First-principles data

RaTl3 (P6_3/mmc)
functional: r²SCAN
states at the Fermi level per eV per atom of its element (Ra 6d): 0.67
states at the Fermi level per eV per atom of its element (Tl 6s): 0.035
states at the Fermi level per eV per atom of its element (Tl 6p): 0.45

CoRu2Sc3Sn3 (P-62m)
functional: r²SCAN
states at the Fermi level per eV per atom of its element (Sc 3d): 0.59
states at the Fermi level per eV per atom of its element (Co 3d): 0.55
states at the Fermi level per eV per atom of its element (Ru 4d): 0.69
states at the Fermi level per eV per atom of its element (Sn 5s): 0.016
states at the Fermi level per eV per atom of its element (Sn 5p): 0.34

Ag2SnZn (P4/mmm)
functional: r²SCAN
states at the Fermi level per eV per atom of its element (Ag 4d): 0.054
states at the Fermi level per eV per atom of its element (Zn 3d): 0.007
states at the Fermi level per eV per atom of its element (Sn 5s): 0.063
states at the Fermi level per eV per atom of its element (Sn 5p): 0.51

Ag5Al3Mg2 (C2/m)
functional: r²SCAN
states at the Fermi level per eV per atom of its element (Ag 4d): 0.039
states at the Fermi level per eV per atom of its element (Al 3p): 0.36

HfMn4Ti5 (P4/mmm)
functional: r²SCAN
states at the Fermi level per eV per atom of its element (Hf 5d): 1.41
states at the Fermi level per eV per atom of its element (Ti 3d): 0.77
states at the Fermi level per eV per atom of its element (Mn 3d): 0.91

Au2In5Y4 (P2/m)
functional: r²SCAN
states at the Fermi level per eV per atom of its element (Y 4d): 0.80
states at the Fermi level per eV per atom of its element (Au 5d): 0.068
states at the Fermi level per eV per atom of its element (In 5s): 0.044
states at the Fermi level per eV per atom of its element (In 5p): 0.39

AlGa6Zn (Amm2)
functional: r²SCAN
states at the Fermi level per eV per atom of its element (Zn 3d): 0.011
states at the Fermi level per eV per atom of its element (Ga 4s): 0.085
states at the Fermi level per eV per atom of its element (Ga 4p): 0.23
states at the Fermi level per eV per atom of its element (Al 3p): 0.21

Al2Sc5Te2 (Cmce)
functional: r²SCAN
states at the Fermi level per eV per atom of its element (Sc 3d): 1.29
states at the Fermi level per eV per atom of its element (Al 3p): 0.21
states at the Fermi level per eV per atom of its element (Te 5s): 0.007
states at the Fermi level per eV per atom of its element (Te 5p): 0.048

IrZnB (P21/m)
functional: r²SCAN
states at the Fermi level per eV per atom of its element (Ir 5d): 0.54
states at the Fermi level per eV per atom of its element (Zn 3d): 0.017
states at the Fermi level per eV per atom of its element (B 2p): 0.21

Pd8Bi4S (Pmm2)
functional: r²SCAN
states at the Fermi level per eV per atom of its element (Pd 4d): 0.36
states at the Fermi level per eV per atom of its element (Bi 6s): 0.058
states at the Fermi level per eV per atom of its element (Bi 6p): 0.47
states at the Fermi level per eV per atom of its element (S 3p): 0.86

Zn3Ga7 (C2/m)
functional: r²SCAN
states at the Fermi level per eV per atom of its element (Zn 3d): 0.011
states at the Fermi level per eV per atom of its element (Ga 4s): 0.12
states at the Fermi level per eV per atom of its element (Ga 4p): 0.25

Au3Ca4Pt (Pmm2)
functional: r²SCAN
states at the Fermi level per eV per atom of its element (Ca 3d): 0.34
states at the Fermi level per eV per atom of its element (Pt 5d): 0.11
states at the Fermi level per eV per atom of its element (Au 5d): 0.035

B3TaTi (Cmcm)
functional: r²SCAN
states at the Fermi level per eV per atom of its element (Ti 3d): 0.30
states at the Fermi level per eV per atom of its element (Ta 5d): 0.30
states at the Fermi level per eV per atom of its element (B 2p): 0.038

InPt9Ta2 (P4/mmm)
functional: r²SCAN
states at the Fermi level per eV per atom of its element (Ta 5d): 1.44
states at the Fermi level per eV per atom of its element (Pt 5d): 0.31
states at the Fermi level per eV per atom of its element (In 5s): 0.011
states at the Fermi level per eV per atom of its element (In 5p): 0.55

FeCoP (P-62m)
functional: r²SCAN
states at the Fermi level per eV per atom of its element (Fe 3d): 0.91
states at the Fermi level per eV per atom of its element (Co 3d): 0.35
states at the Fermi level per eV per atom of its element (P 3p): 0.065

Ge6Ru7Ti4 (Im-3m)
functional: r²SCAN
states at the Fermi level per eV per atom of its element (Ti 3d): 0.12
states at the Fermi level per eV per atom of its element (Ru 4d): 0.13
states at the Fermi level per eV per atom of its element (Ge 4s): 0.001
states at the Fermi level per eV per atom of its element (Ge 4p): 0.038